Computed values

With r2SCAN+rVV10 with HSE06 band edges, we obtain for PtSeS on PdS2 a conduction band step from PdS₂ to PtSeS of -0.484 eV.